DFT results

When triclinic Tl<sub>2</sub>SiSeS<sub>2</sub> in P-1 is calculated with r2SCAN+rVV10, the unit cell volume (Z = 2) is 320.2 Å³ and the volume per atom is 26.68 Å³. When Sc4CdCu2Zn in R-3m is calculated with r2SCAN+SOC, the unit cell volume (hexagonal axes) is 446.0 Å³ and the number of atoms in the cell is 24. When rhombohedral SnPbSc<sub>2</sub>O<sub>6</sub> in R-3 is calculated with GGA-PBE, the unit cell volume (hexagonal axes) is 437.3 Å³ and the number of atoms in the cell is 30. When cubic PbCs<sub>2</sub>Cl<sub>6</sub> in Fm-3m is calculated with r2SCAN+rVV10, the unit cell volume (Z = 4) is 1113 Å³. When monoclinic Sc<sub>2</sub>AsPSe<sub>8</sub> in C2 is calculated with r2SCAN+D3(BJ), the unit cell volume is 607.4 Å³, the number of atoms in the cell is 24 and the volume per atom is 25.31 Å³. We ran r2SCAN+D4 on monoclinic BiSiBr<sub>5</sub> in P2<sub>1</sub>/m and found that its unit cell volume is 518.0 Å³ and its number of atoms in the cell is 14. When BeSnPSb in Cc is calculated with vdW-DF2, the unit cell volume is 412.9 Å³, the number of formula units Z is 4 and the volume per atom is 25.81 Å³. When α-quartz SiO<sub>2</sub> in P3<sub>2</sub>21 is calculated with r²SCAN, the unit cell volume is 113.9 Å³, the number of atoms in the cell is 9 and the volume per atom is 12.65 Å³. When CdZn3SeSTe2 in Cm is calculated with Stillinger-Weber (force field), the unit cell volume is 416.8 Å³ and the number of atoms in the cell is 16. When rhombohedral Bi<sub>3</sub>Sb in R3m is calculated with vdW-DF-cx, the unit cell volume (hexagonal axes, 12 atoms) is 402.7 Å³. When monoclinic Y<sub>2</sub>RaF<sub>8</sub> in C2/m is calculated with r²SCAN, the unit cell volume is 318.1 Å³ and the number of atoms in the cell is 22. We ran r²SCAN on ThIr2 in I-42d and found that its unit cell volume is 226.2 Å³ and its number of atoms in the cell is 12. We ran optB88-vdW on hexagonal V<sub>6</sub>BaO<sub>11</sub> in P6<sub>3</sub>/mmc and found that its unit cell volume (Z = 2) is 388.8 Å³ and its volume per atom is 10.80 Å³. We ran HISS on orthorhombic PbSnPt<sub>10</sub> in Pmmm and found that its unit cell volume is 191.3 Å³ and its number of formula units Z is 1. When NaTaSiO5 in C2/c is calculated with r²SCAN, the unit cell volume is 389.8 Å³, the number of formula units Z is 4 and the volume per atom is 12.18 Å³. When trigonal VInCaF<sub>6</sub> in P312 is calculated with HSE, the unit cell volume is 165.3 Å³ and the number of formula units Z is 1. When cubic Al<sub>2</sub>AgNi in Fm-3m is calculated with HSE03, the unit cell volume (Z = 4) is 223.4 Å³ and the volume per atom is 13.96 Å³. When monoclinic In<sub>2</sub>YGeTe<sub>4</sub> in P2/m is calculated with r2SCAN+rVV10, the unit cell volume (Z = 1) is 243.0 Å³. We ran DFT-LDA on cubic LiCa in Pm-3m and found that its unit cell volume is 57.63 Å³ and its number of atoms in the cell is 2. We ran r2SCAN+rVV10 on Cs3La2US6 in C2/m and found that its unit cell volume is 760.8 Å³ and its number of atoms in the cell is 24. When tetragonal TaTe<sub>4</sub> in P4/mcc is calculated with r²SCAN, the unit cell volume is 302.8 Å³ and the number of atoms in the cell is 10. When Mg6Zn3Ga in P63mc is calculated with revTPSS, the unit cell volume (20 atoms) is 381.8 Å³. We ran GGA-PBEsol on B1 AgCl and found that its unit cell volume is 161.8 Å³ and its number of formula units Z is 4. We ran r2SCAN+rVV10 on orthorhombic FeSb<sub>3</sub>O<sub>7</sub> in C222<sub>1</sub> and found that its unit cell volume is 552.2 Å³ and its number of atoms in the cell is 44. We ran DFT-LDA on CS2 in Cmce (remark: doubtful: it relaxed to a cell whose proportions differ from the given one's by over 8%) and found that its unit cell volume (Z = 4) is 262.1 Å³. When HfZrTiN3 in C2/m is calculated with GGA-PBEsol, the unit cell volume (Z = 4) is 260.7 Å³. When tetragonal ordered Mg<sub>0.2</sub>Hg<sub>0.8</sub>Te in I-4m2 is calculated with PET-MAD-S 1.6 (machine-learned potential), the unit cell volume (20 atoms) is 703.3 Å³ and the volume per atom is 35.16 Å³. We ran GGA-PBEsol on cubic Cu<sub>4</sub>AuSb in F-43m and found that its unit cell volume is 338.9 Å³ and its number of formula units Z is 4. We ran GGA-PBEsol on orthorhombic NiSi<sub>2</sub>P<sub>3</sub> in Imm2 and found that its unit cell volume is 204.8 Å³ and its number of atoms in the cell is 12. We ran r²SCAN on monoclinic Sc<sub>6</sub>Ge in C2/c and found that its unit cell volume is 2566 Å³ and its number of formula units Z is 16. When rhombohedral Cd<sub>6</sub>SnS<sub>3</sub>Se<sub>4</sub> in R3m is calculated with PET-OMAD-S (machine-learned potential), the unit cell volume (hexagonal axes, 42 atoms) is 912.3 Å³ and the volume per atom is 21.72 Å³. We ran r²SCAN on RuNiAl2 in P4/mmm and found that its unit cell volume (4 atoms) is 50.33 Å³.